Computed values

Formula	Symmetry	Case	Theory	Remark	Result
WMg2AgO6	P1, No. 1	absolute temperature 600 K	r2SCAN meta-GGA	-	frequency below which heat is carried in 100 nm grains (50%) 61 cm-1; frequency below which heat is carried in 100 nm grains (90%) 231 cm-1
alpha-quartz silica	P3_221, No. 154	point defect As_O	HSE06 hybrid DFT	further charges may be stable	transition level above valence band (+3/+2) 1.16 eV; transition level below conduction band (+3/+2) 6.65 eV; transition level above valence band (+2/+1) 2.18 eV; transition level below conduction band (+2/+1) 5.63 eV; transition level above valence band (+1/0) 2.56 eV; transition level below conduction band (+1/0) 5.25 eV
Fe5Ni	P4/mmm	+3% uniaxial strain along [001]	HSE06 hybrid DFT	not the ground state	computed band gap 0.00 eV
V1.5Mn0.5O5	Pmmn	random alloy	r2SCAN+rVV10	-	mixing energy 7.7 meV/atom; interaction parameter 0.144 eV per shared site; density 3.55 g/cm³; volume above Vegard's law -0.2 %
Li2SeBr6	P-31m, No. 162	-	r2SCAN+rVV10 shifted to the HSE06 gap	-	refractive index at long wavelengths 2.45; electronic permittivity 6.02; refractive index at 589 nm 2.76; birefringence at long wavelengths 0.075; birefringence at 589 nm 0.119; Abbe number 5.0
Ga2Os	Fddd, No. 70	-	HSE06 hybrid DFT	-	computed least direct gap 1.58 eV; computed band gap with spin-orbit coupling 1.21 eV; computed least direct gap with spin-orbit coupling 1.35 eV
RhLaP	I4_1md, No. 109	point defect Sr_La, 1 out of 10	DFT (PBEsol)	-	density of states within about 0.4 eV of the Fermi level 0.579 states/eV per atom
MoRh2Pd	Pmmn	-	r2SCAN meta-GGA	-	absorption of a small sphere in water (400 to 700 nm) 6.1 μm²/μm³; absorption of a small sphere in water (700 to 1350 nm) 2.6 μm²/μm³
A15 SnV3	-	ε = -1.5% along [110], all other strain components zero	r2SCAN meta-GGA	-	mean distance to the nearest neighbour 2.519 Å; shortest distance from Sn to its first shell of neighbours 2.741 Å; longest distance from Sn to its first shell of neighbours 2.751 Å
Fe2C2N3H3F5	C2/c, No. 15	-	r2SCAN meta-GGA	-	bulk modulus 60 GPa
TiMoTe3F	P3m1	-	r2SCAN+rVV10	-	volume 22.5 Å³ per atom
a-Se-Ge-Si (37 at.% Ge and 18 at.% Si, balance Se)	-	-	r2SCAN+rVV10	a learned potential made the glass	density 4.209 g/cm³; Young's modulus 34.681 GPa; mean coordination 3.097; mean bond length 2.414 Å; formation energy -0.142 eV/atom
Ga2FeMn	Pmmm, No. 47	-	r2SCAN meta-GGA	-	energy of formation -0.17 eV per atom
lead(IV) sulfide	Pa-3, No. 205	electron carriers	r2SCAN + spin-orbit coupling	The undoped crystal's own electrons and holes change the coefficient by 10 μV/K or more up to 10¹⁸ per cm³ at 600 K and up to 10¹⁹ at 900 K, and the second set's often at heavier doping and lower temperature too. Those values, of which some even have their sign reversed, hang on the gap, and on giving electrons and holes the same relaxation time. r2SCAN usually makes a gap too narrow. HSE06 gives these bands a gap of 1.00 eV	highest power factor over relaxation time (300 K) 25 ×10¹⁰ W/(m K² s); highest power factor over relaxation time (600 K) 41 ×10¹⁰ W/(m K² s); highest power factor over relaxation time (900 K) 46 ×10¹⁰ W/(m K² s)
hafnium silicon telluride	P4/nmm, No. 129	hole carriers	r2SCAN + spin-orbit coupling	The undoped crystal's own electrons and holes change the coefficient by 10 μV/K or more up to 10²¹ per cm³ at 300 K, up to 10²¹ at 600 K and up to 10²¹ at 900 K, and the second set's often at heavier doping and lower temperature too. Those values, of which some even have their sign reversed, hang on the overlap, and on giving electrons and holes the same relaxation time. r2SCAN can close a real gap. HSE06 gives these bands no gap	Seebeck coefficient at 300 K (doping 1e+18 per cm³) -2 μV/K; Seebeck coefficient at 300 K (doping 1e+19 per cm³) -2 μV/K
AgPdBa2	P4/mmm, No. 123	-	r2SCAN meta-GGA	-	reflectance (450 nm) 50 %; reflectance (550 nm) 47 %; reflectance (633 nm) 47 %; reflectance (650 nm) 48 %